Simulation summary

Crystal; Case; Functional; Sommerfeld constant [mJ/(mol K²)]
(10-11)-oriented hexagonal iron germanide surface (FeGe); 4.8 Å film; PBEsol+DMFT; 31.88